crystal, space group, case, method, remark, result
Ti3O3N2(010) slab, Cmcm, "2 O termination above 2 Ti, from the bulk band edges", r²SCAN, -, surface ionization potential 6.69 eV
C8H14Br2N2O2, P21/c, -, r²SCAN+rVV10, -, electric field gradient V_zz at O -13.6 ×10²¹ V/m²; EFG asymmetry parameter η at the O site 0.50; magnitude of C_Q(O) 8.43 MHz; highest-frequency O NQR line 2.42 MHz; electric field gradient V_zz at N -6.28 ×10²¹ V/m²; EFG asymmetry parameter η at the N site 0.43
SrGeSn2O6, Imm2, -, GGA-PBEsol, -, calculated electronic band gap 1.34 eV
MgCoNi, Amm2, -, r²SCAN, "metallic, and in good metals electrons carry most of the heat", B/G ratio 2.07; P-wave velocity V_P 5.89 km s⁻¹; speed of sound (transverse waves) 3.19 km s⁻¹; mean sound velocity v_m 3.56 km s⁻¹; Debye temperature θ_D 451 K; minimum lattice thermal conductivity κ_min 1.2 W/mK